DFT results

monoclinic calcium tungsten oxide CaWO4 (010) (P2/c, no. 13) by r2SCAN meta-GGA → surface energy 0.39 J m⁻²
Rb2OsCl4F2 (I4/mmm) by r²SCAN+rVV10 → EFG tensor eigenvalue Vzz for Rb -2.05 ×10²¹ V/m², ηQ(Rb) 0.00, absolute value of the nuclear quadrupole coupling constant of rubidium 6.63 MHz, position of the highest-frequency peak in the rubidium NQR spectrum 3.31 MHz, EFG tensor eigenvalue Vzz for Cl 17.2 ×10²¹ V/m², ηQ(Cl) 0.32
tetragonal Ca-Au-Ga-Al compound Ca2Au4Ga3Al (P-4m2, no. 115) by r2SCAN meta-GGA → Au–Ga nearest-neighbor distance 2.52 angstrom, Au–Al nearest-neighbor distance 2.59 angstrom, Ca–Ga nearest-neighbor distance 3.31 angstrom
trigonal titanium vanadium oxide TiV2O4 (P-3m1, no. 164) by r2SCAN meta-GGA → V/N 11.3 Å^3/atom
ScAlN2 (P4/mmm), +2.4% biaxial strain in the (001) plane by TPSS → theoretical band gap 0.83 eV
monoclinic CsSbO2 (C2/c, no. 15) by r2SCAN meta-GGA → highest phonon frequency ω_max 654 1/cm, highest zone-center longitudinal optical phonon frequency 654 1/cm, ⟨ωph⟩ 244 1/cm, Debye temperature from the first moment of the phonon density of states 469 K, maximum phonon gap width Δω_max 60 1/cm, zero-point energy correction 45.5 meV atom⁻¹
monoclinic Ta-Pd-Cu compound TaPd2Cu2 (C2/m, no. 12) by r2SCAN meta-GGA → E_f -0.25 eV/atom
trigonal Sn3S2Se4 (P3m1, no. 156) by r²SCAN+rVV10 (remark: without LO-TO splitting) → highest optical phonon frequency at Γ 324 1/cm